DFT results

We ran HSE06+BSE on MgAs2O6 [P-31m] and found that its binding energy E_bind of the lowest momentum-direct exciton is 0.536 eV, its photon energy of the first optically allowed exciton resonance is 4.978 eV and its refractive index at 589 nm including excitonic effects is 1.882.

When löllingite-type RuAs₂ is calculated with vdW-DF-cx, the computed electronic band gap is 0.44 eV. As measured, it has an optical gap of 0.8 eV (powder, 295 K, approximate, diffuse reflectance).

When hexagonal FeTa₃S₆ [#182] is calculated with r2SCAN meta-GGA, the phonon free energy at 50 K is 46 meV/atom, the phonon free energy at 100 K is 43 meV/atom, the phonon free energy at 200 K is 31 meV/atom, the phonon free energy at 298 K is 9 meV/atom, the phonon free energy at 600 K is -99 meV/atom and the phonon free energy at 1000 K is -299 meV/atom.

We ran r2SCAN meta-GGA on ScHfCo2 [Fm-3m] and found that its density of states at the Fermi energy is 0.36 per eV per atom.

When the (011) surface of CsUO2(SeO3)Cl [P21/c] (ending in Cl over O) is calculated with r2SCAN meta-GGA, the perpendicular relaxation of the outermost chlorine atoms away from the slab's central plane is -0.10 angstrom.

We ran r2SCAN meta-GGA on tetragonal YRu₂Sb₂ [#139] and found that its avg. Bader charge (Y) is 1.75 e, its avg. Bader charge (Ru) is -0.68 e and its avg. Bader charge (Sb) is -0.19 e.

When tetragonal TiTaF₇ [#107] is calculated with r2SCAN+U+rVV10, the formation energy from the elements is -3.35 eV per atom.

We ran r2SCAN meta-GGA on tetragonal Pt₅ZnP [#123] and found that its partial DOS of Pt 5d states at EF per eV and Pt atom is 0.45, its partial DOS of Zn 3d states at EF per eV and Zn atom is 0.006 and its partial DOS of P 3p states at EF per eV and P atom is 0.13.

When a (110) slab of tetragonal NbPdZn₂ [#123] (8.1 Å film) is calculated with r2SCAN meta-GGA (remark: doubtful), the mean density of states in a window of roughly ±0.2 eV centred on EF is 0.621 states/eV per atom.

We ran r2SCAN-L on neutral antisite Ir on the Si sublattice in tetragonal SrIr₂Si₂ [#139] (45-atom cell) and found that its mean density of states in a window of roughly ±0.4 eV centred on EF is 0.359 states/eV per atom.

When rhombohedral In₃AlBi₄ [#160] is calculated with PET-OMAD-S (machine-learned potential), the G_Hill is 16.06 GPa, the VRH-averaged elastic modulus E is 41.96 GPa, the elastic stiffness constant C11 is 60.07 GPa, the elastic stiffness constant C12 is 24.82 GPa, the elastic stiffness constant C13 is 22.42 GPa and the elastic stiffness constant C33 is 65.40 GPa.

When Ba4S [Pm-3m] is calculated with r2SCAN+rVV10, the average atomic basin volume of barium from Bader analysis is 53.2 Å³ and the average atomic basin volume of sulfur from Bader analysis is 37.6 Å³.

When trigonal Mg₅MnSb₄ [#156] is calculated with r2SCAN+rVV10, the average on-site IFC (Mg) is 59 N/m, the average on-site IFC (Mn) is 70 N/m and the average on-site IFC (Sb) is 95 N/m.

When tetragonal Mn₂FeF₆ [#136] is calculated with r2SCAN+U, the computed minimum vertical gap between the valence and conduction bands is 2.86 eV.

We ran r2SCAN meta-GGA on LaCu6Zn6 [Immm] and found that its elastic stiffness C44 is 21.1 GPa, its elastic stiffness C55 is 14.5 GPa and its elastic stiffness C66 is 8.7 GPa.

When L12 TiNi3 [Pm-3m] is calculated with TPSS, the mean density of states in a window of roughly ±0.2 eV centred on EF is 0.499 states/eV per atom and the average vF is 1.899 10⁵ m/s.

When triclinic C₁₅H₁₂N₂OS [#2] is calculated with r2SCAN+rVV10, the 2p orbital population per C atom (occupied states) is 2.7, the C 2p-band center vs. VBM (occupied states) is -5.36 eV, the 1s orbital population per H atom (occupied states) is 0.7, the H 1s-band center vs. VBM (occupied states) is -6.23 eV, the 2p orbital population per O atom (occupied states) is 4.6 and the O 2p-band center vs. VBM (occupied states) is -5.38 eV.

When neutral interstitial C in rhombohedral Ge₇Si₅C₂ [#160] (42-atom cell) is calculated with HSE06 hybrid DFT, the mean density of states in a window of roughly ±0.4 eV centred on EF is 0.116 states/eV per atom.

When BaH2I [Fmmm] is calculated with r2SCAN+rVV10, the E_above_hull is 31 meV/atom, the atomisation energy per atom is 3.16 eV per atom, the crystal density is 4.32 g/cm^3 and the SOC-corrected formation energy is -1.066 eV per atom.

We ran r2SCAN+U+rVV10 on tetragonal Cs₂WOCl₅ [#107] and found that its computed electronic band gap is 2.97 eV.

When monoclinic MnCr₂Te₆ [#12] is calculated with r2SCAN+rVV10, the magnetic moment per atom is 0.91 μB/atom.

We ran r2SCAN meta-GGA on triclinic AgPbAsO₄ [#2] and found that its EFG tensor eigenvalue Vzz for Ag is -16.2 ×10²¹ V/m², its quadrupole asymmetry parameter for silver is 0.56, its EFG tensor eigenvalue Vzz for Pb is -19.1 ×10²¹ V/m², its quadrupole asymmetry parameter for lead is 0.58, its EFG tensor eigenvalue Vzz for As is -1.03 ×10²¹ V/m² and its quadrupole asymmetry parameter for arsenic is 0.67.

We ran r2SCAN meta-GGA on Sc3Pd2Ga9 [Immm] and found that its reflectivity for light of wavelength 450 nm is 57 %, its reflectivity for light of wavelength 550 nm is 60 %, its reflectivity for light of wavelength 633 nm is 63 % and its reflectivity for light of wavelength 650 nm is 62 %.

We ran r2SCAN+rVV10 on amorphous Si77Ca23 oxynitride with 77% N (remark: a learned potential made the glass) and found that its mass per unit volume is 2.961 g/cm^3, its tensile modulus is 159.792 GPa, its mean number of nearest neighbours around a cation is 4.488, its bond length averaged over all bonds is 1.966 angstrom and its per-atom formation energy is -1.618 eV per atom.

We ran r2SCAN+rVV10 on rhombohedral NaTlIn₂Br₈ [#155] and found that its density-of-states mass of conduction electrons is 0.67 m₀, its effective density of states in the conduction band at 300 K is 1.4e+19 cm⁻³, its gap to the next-higher conduction band is 0.37 eV, its hole effective mass is 2.5 m₀, its hole DOS effective mass is 2.9 m₀ and its effective density of states for holes at T = 300 K is 1.3e+20 cm⁻³.

When orthorhombic La₂TiO₅ [#62] is calculated with r2SCAN meta-GGA, the electronic contribution to the dielectric constant is 4.24, the ionic dielectric constant is 30.1, the RI is 2.06, the n_max − n_min is 0.058, the reflectivity below the band gap is 0.120 and the optical polarizability is 15.4 Å³ per formula unit.

When a neutral O-site vacancy in tetragonal IrIn₈O₈ [#139] (34-atom cell) is calculated with r2SCAN meta-GGA, the mean density of states in a window of roughly ±0.4 eV centred on EF is 0.129 states/eV per atom, the total magnetic moment per cell is 0.000 μB and the maximum site-projected spin moment is 0.000 μB.

When orthorhombic La₃Pd₅Si [#74] is calculated with r2SCAN meta-GGA, the reflectivity for light of wavelength 450 nm is 45 %, the reflectivity for light of wavelength 550 nm is 50 %, the reflectivity for light of wavelength 633 nm is 50 % and the reflectivity for light of wavelength 650 nm is 51 %.

When monoclinic CoNb₂O₆ [#12] is calculated with r2SCAN+U, the formation energy from the elements is -2.61 eV per atom.

We ran r2SCAN meta-GGA on tetragonal Sr₂PtZn₃Ga₄ [#115] and found that its volume is 20.1 Å^3/atom.

When F on O's site in rhombohedral Ca3SiO5 [R3m] (site 3a at 0 0 0.94, in the growth that favours it most) is calculated with r2SCAN with HSE06 band edges (remark: further charges may be stable; The perfect crystal gains by a distortion that a defect or a carrier set off in another calculation, so it is probably unstable at 0 K, and these numbers are for the undistorted form), the formation energy ΔEf with the Fermi level at the center of the bandgap is -1.14 eV.

We ran HSE06 hybrid DFT on N on the O site paired with N on the O site in anatase TiO₂ (remark: N_O–N_O(+6) may not be converged; a level of N_O–N_O may be missing) and found that its E(6+/4+) - E_VBM is 1.27 eV and its E_CBM - E(6+/4+) is 2.38 eV.